First-principles data

Within DFT (r2SCAN), La3YNi2 (C2/m) is found to have a stiffness matrix element C$_{44}$ of 15.5 GPa, a stiffness matrix element C$_{55}$ of 17.7 GPa, a stiffness matrix element C$_{66}$ of 18.2 GPa, a stiffness matrix element C$_{15}$ of -2.2 GPa, a stiffness matrix element C$_{25}$ of -0.5 GPa and a stiffness matrix element C$_{35}$ of -0.7 GPa.